{"compound": "Sc2Ac3AsS6", "space_group": "Cmc2_1, no. 36", "method": "r2SCAN+rVV10", "magnetic moment [μB/formula unit]": 0.00}
{"compound": "MnCuBaS3", "space_group": "P2_1/m, no. 11", "method": "SOGGA", "remark": "another spin order may be lower", "magnetic moment [μB/formula unit]": 3.97}
{"compound": "NbSiTe", "space_group": "P4/nmm, no. 129", "method": "vdW-DF3-opt2", "magnetic moment [μB/formula unit]": 0.00}
{"compound": "La3Si2", "space_group": "Immm, no. 71", "method": "r2SCAN", "magnetic moment [μB/formula unit]": 0.99}
{"compound": "ZnPd3Fe2", "space_group": "P4/mmm, no. 123", "method": "LDA", "remark": "another spin order may be lower", "magnetic moment [μB/formula unit]": 6.36}
{"compound": "BiCa", "space_group": "P6_3/mmc, no. 194", "method": "PBEsol", "magnetic moment [μB/formula unit]": 0.00}
{"compound": "SnYKS4", "space_group": "P2_1/c, no. 14", "method": "HSEsol", "magnetic moment [μB/formula unit]": 0.00}
{"compound": "Cu3BiSr2O6", "space_group": "P4/mmm, no. 123", "method": "r2SCAN", "magnetic moment [μB/formula unit]": 0.00}
{"compound": "WCrO5", "space_group": "P4/n, no. 85", "method": "PBE+U", "remark": "other calculations of this phase find no net moment", "magnetic moment [μB/formula unit]": 2.00}
{"compound": "FeCoLa2O6", "space_group": "R-3, no. 148", "method": "r2SCAN+U", "magnetic moment [μB/formula unit]": 5.0}
{"compound": "Ru3Ge", "space_group": "P6_3/mmc, no. 194", "method": "r2SCAN", "magnetic moment [μB/formula unit]": 2.1}
{"compound": "NbRh", "space_group": "Pmma", "method": "PBE", "magnetic moment [μB/formula unit]": 0.00}
{"compound": "manganese selenide", "space_group": "Pm-3m, no. 221", "method": "PBE", "magnetic moment [μB/formula unit]": 0.00}
{"compound": "Tl2Ba", "space_group": "Imma, no. 74", "method": "r2SCAN", "magnetic moment [μB/formula unit]": 0.00}
{"compound": "antiperovskite ZnNi3C", "method": "PBEsol", "magnetic moment [μB/formula unit]": 0.00}
{"compound": "Pd3S4Cl2", "space_group": "P-1, no. 2", "method": "rev-vdW-DF2", "magnetic moment [μB/formula unit]": 0.00}